Formula & Symmetry & System & Functional & Remark & Result \\
\hline
CuCr(PO4)2 & P2_1/m & - & HSE06 & - & magnitude of the largest Cr magnetic moment within atomic spheres 2.30 Bohr magnetons; magnitude of the largest Cu magnetic moment within atomic spheres 1.06 Bohr magnetons; magnitude of the largest O magnetic moment within atomic spheres 0.12 Bohr magnetons \\
I4/mcm Hf2Ge(112) on P213 CoSi(111) & - & - & r²SCAN+rVV10 & - & work of interfacial separation 4.06 J/m²; shortest film–substrate distance 2.21 Å; contact potential difference (CPD) -1.36 eV \\
Hg2SnSiP4 & I-4 & electron transport & r²SCAN+SOC & The undoped crystal's own electrons and holes change the coefficient by 10 μV/K or more up to 10¹⁸ per cm³ at 900 K, and the second set's often at heavier doping and lower temperature too. Those values hang on the gap, and on giving electrons and holes the same relaxation time. r2SCAN usually makes a gap too narrow. HSE06 gives these bands a gap of 1.17 eV & Seebeck coefficient (1e+18 cm⁻³ doping, 900 K) -349 uV/K; Seebeck coefficient (1e+19 cm⁻³ doping, 900 K) -203 uV/K; Seebeck coefficient (1e+20 cm⁻³ doping, 900 K) -142 uV/K \\
Na3Ni2GaO6 & C2/m & - & HSE06 & - & computed smallest direct band-gap energy Eg,dir 2.45 eV \\
bcc Li(110) on tetragonal Fe2B(101), coincidence cell 2 & - & - & r²SCAN+rVV10 & - & work of interfacial separation 2.22 J/m²; shortest film–substrate distance 2.30 Å; contact potential difference (CPD) -0.913 eV \\
Li2Ta3N5 & C2/m & (110) slab, film 7.7 angstroms in thickness & HSE06 & - & CBM depth below vacuum 2.70 eV \\
Ni4GaAlSn2 & Pmmm & - & HSE06 & - & lowest optical phonon frequency at Γ (imaginary shown as negative) 43.63 cm^-1 \\
Y2ZrO5 & P2_1/c & - & PBE0 & - & computed band gap 6.34 eV \\
CaP2 & P2_1/c & electron transport & r²SCAN+SOC & The undoped crystal's own electrons and holes change the coefficient by 10 μV/K or more up to 10¹⁸ per cm³ at 900 K, and the second set's often at heavier doping and lower temperature too. Those values hang on the gap, and on giving electrons and holes the same relaxation time. r2SCAN usually makes a gap too narrow. HSE06 gives these bands a gap of 1.52 eV & Seebeck coefficient (1e+18 cm⁻³ doping, 900 K) -641 uV/K; Seebeck coefficient (1e+19 cm⁻³ doping, 900 K) -524 uV/K; Seebeck coefficient (1e+20 cm⁻³ doping, 900 K) -330 uV/K; Seebeck coefficient (1e+21 cm⁻³ doping, 900 K) -151 uV/K \\
Hf3Pd2Zn & P4mm & - & r2SCAN & - & magnetic moment 0.09 μB per atom \\
FeCo9Pd2 & P3m1 & keeping the FeCo9Ni2 lattice & LDA & - & computed band gap 0.00 eV \\
NbW2 & Fd-3m & - & HSE06 & doubtful: it includes the strain energy of another functional's geometry & heat of formation 0.12 eV/atom \\
Zr6PdAl2 & P-62m & - & r2SCAN & - & stiffness coefficient c11 188 GPa; stiffness coefficient c12 82.8 GPa; stiffness coefficient c13 69.9 GPa; stiffness coefficient c33 175 GPa; stiffness coefficient c44 56.8 GPa \\
MgTiN2 & Pnma & - & r2SCAN & - & specific heat capacity at constant volume cV (T = 298 K) 0.699 J/(g K) \\
CdZnSe2 & R3m & F on Se's site, site 3a at 0 0 0.62 & r²SCAN+rVV10 with HSE06 band edges & - & (-1/+1) charge transition level above the VBM 1.39 eV; (-1/+1) charge transition level below the CBM 0.34 eV \\
Cu6TaNbTe8 & P-4m2 & - & r²SCAN and r²SCAN+rVV10 & - & high-frequency dielectric constant 9.15; phonon contribution to the static permittivity 0.34; index of refraction 3.02; Δn 0.000; below-gap reflectance 0.253; electronic dipole polarizability 71.8 Å³ per formula unit \\
Li2SrI4 & C2/m & - & r²SCAN+rVV10 & - & volume per atom 38.0 Å^3/atom \\
vanadium dibromide & P-3m1 & - & r²SCAN+U+rVV10 & - & Br quadrupolar coupling constant CQ (absolute value) 21.9 MHz; highest-frequency Br NQR line 11.1 MHz \\
MnPt2Al & Cmmm & - & HSE06 & not the ground state & magnetic moment 1.16 μB per atom \\
C6H2O2Br4 & P2_1/c & - & r²SCAN+rVV10 & - & DOS effective mass md* of the conduction band 0.96 m_0; CB effective density of states at 300 K 2.4e+19 cm^-3; energy separation to the next conduction band 0.08 eV; hole effective mass mh* 5.1 m_0; hole density-of-states effective mass 7.4 m_0; Nv at 300 K 5.1e+20 cm^-3 \\
BaPdAgIn & R3m & - & r2SCAN & - & In 5s orbital occupancy per atom 1.4; centroid of the occupied In 5s PDOS (EF = 0) -5.83 eV; In 5p orbital occupancy per atom 2.6; centroid of the occupied In 5p PDOS (EF = 0) -2.28 eV \\
ZnPdF6 & R-3 & sulfur replacing fluorine (S_F) & HSE06 & - & (+1/+2) charge transition level above the VBM 1.03 eV; (+1/+2) charge transition level below the CBM 2.83 eV; (0/+1) charge transition level above the VBM 1.68 eV; (0/+1) charge transition level below the CBM 2.18 eV \\
V2IrN & R3m & - & r2SCAN & metallic, and in good metals electrons carry most of the heat & ratio of bulk modulus to shear modulus 1.99; longitudinal elastic wave velocity (vl) 6.67 km s⁻¹; vt 3.66 km s⁻¹; Debye velocity 4.08 km s⁻¹; Debye temperature 544 K; minimum lattice thermal conductivity κ_min 1.6 W m-1 K-1 \\
BaLuHO2 & P3221 & - & r²SCAN shifted to the HSE06 gap & - & ordinary refractive index at 589 nm 2.00; refractive index nc at 589 nm 2.06 \\